First-principles data

Within r2SCAN+rVV10, C₁₆H₁₀HgN₄O₂ (P1̄, No. 2) is found to have an energy above hull of 249 meV/atom, a cohesive energy of 5.28 eV/atom, a density of 2.45 g/cm³ and a formation energy with spin-orbit coupling of -0.057 eV/atom.
CsCu2NbTe4 (C2) (temperature: 300) was studied in Boltzmann equation in r2SCAN+rVV10, where its mean lattice thermal conductivity at 300 K by the Boltzmann equation in r2SCAN equals 0.64 W/(m K), its lattice thermal conductivity in its worst direction at 300 K by the Boltzmann equation in r2SCAN equals 0.32 W/(m K), its ratio of the best direction's lattice thermal conductivity to the worst's at 300 K by the Boltzmann equation in r2SCAN equals 3.12, its mean width of the phonons, as a share of their frequency, at 300 K by the Boltzmann equation in r2SCAN equals 2.00 % and its share of the lattice thermal conductivity that is tunnelling between modes at 300 K by the Boltzmann equation in r2SCAN equals 10.44 %.
Within r2SCAN meta-GGA, La₂PtAl₆Ge₄ (R3̄m, No. 166) is found to have a volume of 21.2 Å³/atom.
strontium zinc oxide (R3̄m, No. 166) (+2.4% biaxial strain in the (0001) plane, other dimensions held) was studied in r2SCAN meta-GGA, where its energy relative to the unstrained cell equals 7.073 meV/atom and its mean in-plane stress, positive in tension equals 2.567 GPa.
Within r2SCAN+rVV10, Sc₄Cr₅MoO₂₄ (Cmm2, No. 35) is found to have an energy above competing phases of 39 meV/atom.
Within r2SCAN meta-GGA, Pd₄CuSn (C2/m, No. 12) is found to have a reflectance (450 nm) of 52 %, a reflectance (550 nm) of 58 %, a reflectance (633 nm) of 62 % and a reflectance (650 nm) of 63 %.
Within r2SCAN with HSE06 band edges, a Si interstitial in orthorhombic beryllium silicon nitride (Pna2₁, No. 33) (in the growth that favours it most) (remark: further charges may be stable) is found to have a formation energy with Fermi level at valence band top (charge 0) of 11.58 eV and a formation energy with Fermi level at valence band top (charge -1) of 16.94 eV.
Sr₂Pb (Pnma, No. 62) was studied in HSE06 hybrid DFT, where its calculated least direct gap equals 0.26 eV, its calculated band gap with spin-orbit coupling equals 0.10 eV and its calculated least direct gap with spin-orbit coupling equals 0.10 eV.